Compound, Symmetry, Theory, Result
Fe5IrTi6, No. 65, r2SCAN, energy above the convex hull 4 meV atom⁻¹; atomisation energy per atom 5.25 eV atom⁻¹; N(E_F) 0.48 per eV per atom; band-structure Sommerfeld coefficient γ_band 13.6 mJ/(mol K²); density 7.81 g/cm3; formation energy per atom including spin-orbit coupling -0.372 eV atom⁻¹
AlFO4S, No. 15, r2SCAN, lattice vibrational entropy at 50 K 4.2 J/(mol K); lattice vibrational entropy at 100 K 18.9 J/(mol K); lattice vibrational entropy at 200 K 58.1 J/(mol K); lattice vibrational entropy at 298 K 95.9 J/(mol K); lattice vibrational entropy at 600 K 186.9 J/(mol K); lattice vibrational entropy at 1000 K 266.7 J/(mol K)
CuInY2, No. 225, r2SCAN, energy above the convex hull 78 meV atom⁻¹; atomisation energy per atom 4.02 eV atom⁻¹; N(E_F) 0.61 per eV per atom; band-structure Sommerfeld coefficient γ_band 5.76 mJ/(mol K²); density 6.13 g/cm3
CoPt3Se8, No. 166, PBEsol+DMFT, Sommerfeld parameter γ 10.72 mJ/(mol K²)
CaCu2Sn, No. 194, r2SCAN, energy above the convex hull 112 meV atom⁻¹; atomisation energy per atom 3.55 eV atom⁻¹; N(E_F) 0.35 per eV per atom; band-structure Sommerfeld coefficient γ_band 3.28 mJ/(mol K²); density 5.76 g/cm3; formation energy per atom including spin-orbit coupling -0.264 eV atom⁻¹
CdMg2S3, No. 43, r2SCAN, isochoric molar heat capacity at 50 K 33.6 J/(mol K); isochoric molar heat capacity at 100 K 72.6 J/(mol K); isochoric molar heat capacity at 200 K 117.6 J/(mol K); isochoric molar heat capacity at 298 K 133.2 J/(mol K); isochoric molar heat capacity at 600 K 145.2 J/(mol K); isochoric molar heat capacity at 1000 K 148.2 J/(mol K)
Al3RhSi2Zr3, No. 189, r2SCAN, energy above the convex hull 73 meV atom⁻¹; atomisation energy per atom 5.57 eV atom⁻¹; N(E_F) 0.58 per eV per atom; band-structure Sommerfeld coefficient γ_band 12.24 mJ/(mol K²); density 5.64 g/cm3
GaPSe4, No. 82, r2SCAN+rVV10, lattice vibrational entropy at 50 K 33.0 J/(mol K); lattice vibrational entropy at 100 K 82.8 J/(mol K); lattice vibrational entropy at 200 K 159.0 J/(mol K); lattice vibrational entropy at 298 K 211.2 J/(mol K); lattice vibrational entropy at 600 K 310.8 J/(mol K); lattice vibrational entropy at 1000 K 386.4 J/(mol K)